Computed values

When monoclinic Ir3La6Te (No. 11) is calculated with r2SCAN meta-GGA, the plasma frequency is 1.80 eV, the rms Fermi velocity is 2.42 ×10⁵ m/s, the resistivity times mean free path is 39.7 ×10⁻¹⁶ Ω m², the lowest plasma frequency is 1.34 eV, the highest plasma frequency is 2.27 eV and the resistivity times mean free path along best axis is 26.4 ×10⁻¹⁶ Ω m².
When monoclinic ZnCuIr (No. 12) is calculated with r2SCAN meta-GGA, the plasma frequency is 3.91 eV, the rms Fermi velocity is 4.61 ×10⁵ m/s, the resistivity times mean free path is 16.1 ×10⁻¹⁶ Ω m², the lowest plasma frequency is 3.41 eV, the highest plasma frequency is 4.56 eV and the resistivity times mean free path along best axis is 12.0 ×10⁻¹⁶ Ω m².